DFT results

compound	symmetry	case	experiment	theory	remark	result
Nb₂WCN₂	P6̄m2	-	-	PBEsol	-	lowest optical phonon at the zone centre (negative if imaginary) 136.2 cm⁻¹; resistivity from phonons at 300 K (in the basal plane) 25.76 μΩ cm; resistivity from phonons at 300 K (along c) 173.9 μΩ cm; electron-phonon coupling constant λ 0.239; electrons' mean free path at 300 K 7.975 nm
TaNbC2	P-4m2	-	-	r2SCAN	without LO-TO splitting	highest zone-center phonon frequency 721 cm-1
Sc2In6SnC	R-3m	-	-	r2SCAN	-	share of sunlight that a flat surface absorbs 18 %; plasmonic quality −ε1/ε2 at 532 nm 1.96; reflectance at 532 nm 84 %; transmittance of daylight through a film 10 nm thick 13 %; contrast of the reflectance between polarisations at 532 nm 6 points
NaGa(SO4)2	C2/m	-	-	r2SCAN	-	electronic permittivity 2.54; lowest optical vibration 78 cm⁻¹; highest vibration at Γ, with the longitudinal shift 1326 cm⁻¹; polar coupling factor 1/ε∞ − 1/ε0 0.256
Sr4SeO3	Pm-3m	-	-	WC	doubtful: the cell and its end members may not have kept one structure	energy of mixing from SrO and SrSe in the Fm-3m structure 333.7 meV/atom
MgAu₂In	Fm3̄m	-	-	PBE	-	density 11.46 g/cm³; energy above competing phases 35 meV/atom; cohesive energy 2.86 eV/atom; states at Fermi level 0.28 per eV per atom
byströmite (MgSb₂O₆)	-	-	density 5.7 g/cm³ (bystromite)	r2SCAN	-	density 5.99 g/cm³; energy above competing phases -139 meV/atom; cohesive energy 4.60 eV/atom
(100) Cd₃SeTe₂ surface	Imm2	4.5 Å film	-	PBEsol	-	surface ionization energy 5.48 eV